Simulation summary

compound  symmetry  method  high-frequency dielectric constant  refractive index  birefringence δ  electronic zero-frequency reflectivity R(0)  clamped-ion polarisability [Å³ per formula unit]
bismuth metasilicate  C2/c, monoclinic  HSE06 hybrid DFT  4.37  2.09  0.092  0.125  14.9
Ta12MoO33 (tantalum molybdenum oxide)  C2, monoclinic  HSE06 hybrid DFT  4.22  2.06  0.052  0.119  78.5